Calculated properties

the Bethe-Salpeter equation (on r²SCAN's bands) predicts that double perovskite LiBa<sub>2</sub>ReO<sub>6</sub> has a total oscillator strength density of the lowest-lying bright exciton of 1.18 per nm³, a singlet–triplet exchange splitting of the lowest exciton of 476.2 meV, a lowest bright exciton oscillator strength for optimally polarised light of 1.2 per nm³, a lowest singlet exciton binding energy from the Bethe–Salpeter equation of 1.085 eV, an energy of the first bright exciton relative to the lowest singlet exciton of 548 meV and an energy difference ΔE between the first non-dark singlet state and the lowest singlet state of 548 meV.
the Bethe-Salpeter equation (on r²SCAN's bands) gives LiAsF6·3H2O (space group P63mc) a total oscillator strength density of the lowest-lying bright exciton of 0.18 per nm³, a singlet–triplet exchange splitting of the lowest exciton of 337.8 meV, a lowest bright exciton oscillator strength for optimally polarised light of 0.6 per nm³, a lowest singlet exciton binding energy from the Bethe–Salpeter equation of 1.523 eV, an energy of the first bright exciton relative to the lowest singlet exciton of 136 meV and an energy difference ΔE between the first non-dark singlet state and the lowest singlet state of 136 meV.
the Bethe-Salpeter equation (on r²SCAN's bands) gives NaPbCl3 (space group R-3) a total oscillator strength density of the lowest-lying bright exciton of 0.46 per nm³, a singlet–triplet exchange splitting of the lowest exciton of 283.3 meV, a lowest singlet exciton binding energy from the Bethe–Salpeter equation of 0.992 eV and an energy of the first bright exciton relative to the lowest singlet exciton of 320 meV.
the Bethe-Salpeter equation (on r²SCAN's bands) gives Li2CeCl6 (space group #162) a total oscillator strength density of the lowest-lying bright exciton of 0.23 per nm³, a singlet–triplet exchange splitting of the lowest exciton of 73.4 meV, a lowest bright exciton oscillator strength for optimally polarised light of 0.3 per nm³, a lowest singlet exciton binding energy from the Bethe–Salpeter equation of 1.696 eV and an energy of the first bright exciton relative to the lowest singlet exciton of 293 meV.